1. Ni₂La₂Ge (C2/c): DFT (r2SCAN) real relative permittivity (n² − k²) at 633 nm 4.3, dielectric loss factor ε″ at 633 nm wavelength 23
2. wurtzite aluminum nitride (P6₃mc), B–S complex (B(Al)–S(N)): PBE0 (+/-) charge transition level above the VBM 5.50 eV
3. Zr₃PbO₄F₆ (Fm3̄m): DFT (r2SCAN) electronic dielectric constant 3.99, lattice contribution to the static dielectric constant 19.0, RI 2.00, birefringence δ 0.000, normal-incidence reflectance below the band gap 0.111, α_el 19.5 Å³ per formula unit
4. potassium hexachlorocadmate (K₄CdCl₆) (R3̄c), (011̄2) slab, terminated by half a layer of K over Cl, from the bulk band edges: hybrid DFT (HSE06) valence band maximum below the vacuum level 6.16 eV
5. CoZnMg₁₄O₁₆ (Pmmm): r²SCAN+U average Bader volume of Mg 4.5 Å³, average Bader volume of Zn 8.4 Å³, average Bader volume of Co 8.8 Å³, average Bader volume of O 13.7 Å³
6. (101̄) ordered Hf₀.₇₅Zr₀.₂₅O₂ surface (P1): band alignment in G0W0 (on r²SCAN's bands) surface ionisation potential of the most stable crystal face from one-shot GW 7.43 eV, surface one-shot GW electron affinity at the most stable facet 1.21 eV
7. ordered Sn₀.₂₅Si₀.₇₅ (R3m): DFT (PBEsol) (remark: doubtful) lattice thermal conductivity in the c direction at 300 K 34.03 W/(m K)
8. BaSrLaBiO6 (P222): DFT (r2SCAN) m_h* along a 4.2 m_e, hole effective mass along b 4.7 m_e, effective hole mass along the crystallographic c axis 6.9 m_e
9. GaNi₄Zr (F4̄3m): DFT (r2SCAN) plasma frequency ω_p 3.18 eV, r.m.s. Fermi speed 2.44 ×10⁵ m/s, ρλ 13.4 ×10⁻¹⁶ Ω m²
10. Fr2Cu2TiTe4 (C222): r²SCAN+rVV10 E(VB) − E(VB−1) 0.29 eV
11. C₁₅H₁₉CuN₃O₂ (P1̄): r²SCAN+rVV10 V/N 8.5 A^3/atom
12. ZnBa₂Sb₂ (Ibam), vanadium atom occupying a Zn lattice site, at the allowed chemical potentials that minimize its formation energy: r²SCAN+rVV10 with HSE06 band edges formation energy for E_F in the middle of the band gap 0.76 eV
13. TiCsP₂O₇ (P2₁/c): r²SCAN+U and HSE06 static dielectric constant κ 7.3
14. YbAmO4 (R-3m): DFT (r2SCAN) Yb atomic magnetic moment μ(Yb) -0.92 μ_B, Am atomic magnetic moment μ(Am) 4.18 μ_B
15. TlK₆Br₈ (P3̄1m): r²SCAN+rVV10 total magnetic moment per atom 0.00 μB/atom
16. Zn₃Mg₂Se₄Te (R3m), -3.6% [11̄00] uniaxial strain, lateral dimensions fixed: DFT (PBEsol) frequency of the lowest Γ-point optical mode (negative values denote imaginary frequencies) 19.58 cm⁻¹
17. Sr2RhO4 (I4/mmm): DFT (r2SCAN) magnetisation μ_0M 0.14 T, spin polarisation at the Fermi level -91 %
18. NiSi on Si(110), with segregated Cl: DFT (r2SCAN) γ_int 1.08 J/m2
19. Ti₆C₅ (C2/m): N12 formation energy -0.83 eV per atom
20. MgO(100) grown on Ti(101̄0): r²SCAN+rVV10 (remark: this method missed its lab check) out-of-plane ε_∞ of the film 3.02
21. HfNb₂TaC₄ (P3m1): PBEsol+DMFT largest paramagnetic-state d-shell local moment at long times 0.096 μ_B, highest instantaneous on-site magnetic moment of the d electrons 1.671 μ_B, quasiparticle mass enhancement factor m*/m_b 1.038
22. C₁₂H₁₃O₉Rb (P1̄): r²SCAN+rVV10 shear modulus G 13.4 GPa, E 33.8 GPa, lateral contraction ratio ν 0.27, ρ 2.02 g/cm³, inverse volume compressibility 20.6 GPa, A_U 2.1
23. LaSi3As5 (P21): r²SCAN+rVV10 V/N 23.1 A^3/atom
24. ScLiCs₂Cl₆ (R3̄m), vacant Cl site (Va(Cl)), site multiplicity 18, Wyckoff letter h, frac. coords 0.16 0.84 0.46: r²SCAN+rVV10 with HSE06 band edges N_unpaired (q = +1) 0.00, N_unpaired (q = 0) 1